- AlCo$_{2}$Si (Fm$\bar{3}$m): HISS volume of the conventional unit cell 170.4 Å³, number of atoms in the cell 16
- Ge$_{6}$Nb (Cmcm): r²SCAN unit-cell volume (Z = 20) 2799 Å³, volume per atom 19.99 Å³
- CsF$_{6}$Pt (R$\bar{3}$m): PBEsol unit cell volume (hexagonal axes) 435.3 Å³, number of formula units Z 3
- Ba$_{4}$MnO$_{5}$ (Immm): r2SCAN+U cell volume V (20 atoms) 378.8 Å³
- Ba2ReO5 (Pnma): r²SCAN unit cell volume (Z = 4) 487.0 Å³
- MgTlY (P$\bar{6}$2m): r²SCAN cell volume 227.9 Å³, number of atoms in the cell 9, volume per atom 25.32 Å³
- GeMg$_{2}$Se$_{4}$ (Fd$\bar{3}$m): PBEsol volume of the unit cell 1279 Å³, number of atoms in the cell 56, volume per atom 22.84 Å³
- β-tin Ge (I41/amd): r2SCANh unit cell volume (4 atoms) 73.92 Å³
- BaNiOSe (Cmcm): PBE volume of the conventional unit cell (16 atoms) 325.4 Å³
- Co$_{5}$Cr$_{2}$V (I4/mmm): SevenNet-0 (machine-learned potential) cell volume V 177.5 Å³, number of atoms in the cell 16, volume per atom 11.09 Å³
- Na2MgZnF6 (P21/c): r²SCAN unit cell volume (20 atoms) 226.8 Å³
- Cd2SeTe (Pmc21): PET-OMat-S (machine-learned potential) conventional cell volume 264.1 Å³, number of atoms in the cell 8